Computed values

Within DFT-r2SCAN, Ba3Sc4O9 (R-3, No. 148) is found to have a density ρ of 5.30 g cm⁻³, an energy relative to the most stable decomposition products of -15 meV per atom and an E_coh per atom of 6.51 eV per atom.

Within DFT-r2SCAN, kesterite-type Cu2ZnSnSe4 is found to have a density ρ of 5.63 g cm⁻³, an energy relative to the most stable decomposition products of 6 meV per atom and an E_coh per atom of 3.30 eV per atom. Experimentally, it has a density of 5.67 g/cm³.